DFT results

| crystal | space group | system | method | result |
|---|---|---|---|---|
| triclinic C<sub>8</sub>H<sub>20</sub>Cu<sub>3</sub>N<sub>2</sub>O<sub>14</sub>P<sub>4</sub> | P-1 | - | r²SCAN+rVV10 | calculated band gap 1.8 eV |
| orthorhombic VMgO<sub>3</sub> | Cmcm | +1.6% biaxial (100) strain at constant perpendicular cell length | r2SCAN | lowest optical phonon at the zone centre (negative if imaginary) 108.2 cm⁻¹ |